Crystal; Symmetry; Case; Theory; Result
Te2 Y3 Zn1; Immm, No. 71; -; r2SCAN+rVV10; average volume per atom 27.7 A^3/atom
As1 In2 Sb1; P4/nmm, No. 129; started as P4/nmm; SevenNet-0 (machine-learned potential); average volume per atom 27.8 A^3/atom
Hg1 Mg2 O3; R-3m, No. 166; -; r2SCAN+D3(BJ)-ATM; ΔH_f -2.13 eV/atom
ZnGa3Al12; P4/mmm; neutral Al vacancy (site 4 of 5), 32-atom cell; LDA; electronic density of states near the Fermi level (within about 0.4 eV) 0.401 states/eV per atom
akimotoite (MgSiO3); R-3; electrons; HSE06 + SOC; "thermoelectric power at 300 K and a carrier density of 1e+18 cm⁻³ -375 uV/K; thermoelectric power at 300 K and a carrier density of 1e+19 cm⁻³ -187 uV/K; thermoelectric power at 300 K and a carrier density of 1e+20 cm⁻³ -55 uV/K"
B2 Ba1 Ir2; I4/mmm, No. 139; -; MS-PBEl; average volume per atom 17.7 A^3/atom
Cd1 Fr1 Li1 Po2; I-4m2, No. 119; -; r2SCAN+rVV10; "average volume of francium atoms by Bader partitioning 44.4 Å3; average volume of lithium atoms by Bader partitioning 4.2 Å3; average volume of cadmium atoms by Bader partitioning 25.8 Å3; average volume of polonium atoms by Bader partitioning 53.3 Å3"
Y2LuAlS6; R3; -; LDA; average volume per atom 21.5 A^3/atom